Simulation summary

rVV10 run on Ti4MoWSe2Te10 (space group Cm) finished: density of states within about 0.4 eV of the Fermi energy = 0.808 states/eV per atom, enthalpy of mixing ΔH_mix from the Cm end members Ti2MoSeTe5 and Ti2WSeTe5 = -0.193 meV atom⁻¹
r2SCAN run on Hf3Ti3Al2 (space group P21/m), 2 + 2 superlattice finished: density of states within about 0.4 eV of the Fermi energy = 0.839 states/eV per atom
rVV10 run on ZrTiTe4 (space group P2/m), Ga incorporated on the Ti sublattice, 1-in-4 replacement finished: density of states within about 0.4 eV of the Fermi energy = 0.462 states/eV per atom
vdW-DF-cx run on ScNb2Pt6Ni3 (space group C2/m) finished: density of states within about 0.4 eV of the Fermi energy = 0.797 states/eV per atom
GFN1-xTB (tight binding) run on Nb3MoS8 (space group R3m), (0001) plane strained biaxially by +1.5% finished: density of states within about 0.4 eV of the Fermi energy = 0.808 states/eV per atom, E(ε) − E(0) = 3.733 meV atom⁻¹, mean biaxial stress (tension positive) = 2.325 GPa
LDA run on Nb2V3Al (space group R-3m), Hf incorporated on the vanadium sublattice, 1-in-12 replacement finished: density of states within about 0.4 eV of the Fermi energy = 1.048 states/eV per atom
TM run on L12 TiAl3 (space group Pm-3m), Sn incorporated on the Ti sublattice, 1-in-8 replacement finished: density of states within about 0.4 eV of the Fermi energy = 0.547 states/eV per atom
PBEsol run on Si2GeSn (space group R-3m), P incorporated on the Si sublattice (next to 1 Si and 3 Sn), 1-in-16 replacement finished: density of states within about 0.4 eV of the Fermi energy = 0.184 states/eV per atom
HSE06 run on ReB2 (space group P63/mmc) finished: density of states within about 0.4 eV of the Fermi energy = 0.306 states/eV per atom
LDA run on Ta3S (space group Pm-3n) finished: density of states within about 0.4 eV of the Fermi energy = 0.497 states/eV per atom
HSEsol+SOC run on Y4CoPtPd (space group P2/m) finished: density of states within about 0.4 eV of the Fermi energy = 0.464 states/eV per atom
r2SCAN+D3(BJ)-ATM run on Y5P (space group R-3m) finished: density of states within about 0.4 eV of the Fermi energy = 1.226 states/eV per atom
r2SCAN run on Co3PdNi4 (space group R3m), Cu incorporated on the Ni sublattice (site 2 of 4), doped with 6.25% copper finished: density of states within about 0.4 eV of the Fermi energy = 1.034 states/eV per atom, spin polarisation of the electronic states near the Fermi level = -71.94 %, M_tot per cell = 34.19 μB, largest local magnetic moment (spin contribution) = 2.057 μB
LDA run on Zn3STe2 (space group I2_12_12_1) finished: density of states within about 0.4 eV of the Fermi energy = 0.064 states/eV per atom
r2SCAN run on WAl3 (space group Pmm2), Mo incorporated on the W sublattice, 1-in-8 replacement finished: density of states within about 0.4 eV of the Fermi energy = 0.317 states/eV per atom
optB88-vdW run on HfAsBi (space group P4/nmm) (remark: doubtful) finished: density of states within about 0.4 eV of the Fermi energy = 0.237 states/eV per atom